Calculated properties

| Crystal | Method | Remark | Insulator density [g/cm³] | Insulator's optical permittivity |
|---|---|---|---|---|
| amorphous Zn0.6Y0.4O0.73N0.31 on InGaSb2 | r2SCAN meta-GGA | a learned potential made the glass; this method failed its lab check | 5.229 | 4.690 |
| single-layer WS$_2$ channel with an amorphous Ge$_{0.7}$Si$_{0.3}$O$_2$ dielectric | r2SCAN meta-GGA | a learned potential made the glass; this method failed its lab check | 3.104 | 2.358 |
| amorphous Y0.8Zr0.2O1.6 on Si | r2SCAN meta-GGA | a learned potential made the glass; this method failed its lab check | 5.006 | 3.880 |
| SiGe channel with an amorphous Hf$_{0.7}$Al$_{0.3}$O$_{1.59}$N$_{0.18}$ dielectric | r2SCAN meta-GGA | a learned potential made the glass; this method failed its lab check | 7.595 | 4.007 |
| amorphous Mg0.8La0.2O1.1 on 4H-SiC | r2SCAN meta-GGA | a learned potential made the glass | 3.925 | 3.282 |
| amorphous Ca0.5La0.5O0.76N0.33 on 4H-SiC | r2SCAN meta-GGA | a learned potential made the glass | 4.43 | 4.54 |
| amorphous Si0.9Al0.1O1.19N0.51 on 4H-SiC | r2SCAN meta-GGA | a learned potential made the glass | 2.425 | 2.589 |
| amorphous Ta0.7La0.3O2.2 on monolayer WSe2 | r2SCAN meta-GGA | a learned potential made the glass; this method failed its lab check | 7.265 | 4.108 |
| 4H-SiC channel with an amorphous Si$_{0.6}$Al$_{0.4}$N$_{1.2}$ dielectric | r2SCAN meta-GGA | a learned potential made the glass | 2.76 | 3.92 |
| GaN channel with an amorphous LaTaO$_4$ dielectric | r2SCAN meta-GGA | a learned potential made the glass | 6.99 | 4.05 |
| GaN channel with an amorphous Al$_{0.5}$Si$_{0.5}$N$_{1.17}$ dielectric | r2SCAN meta-GGA | a learned potential made the glass | 2.80 | 3.96 |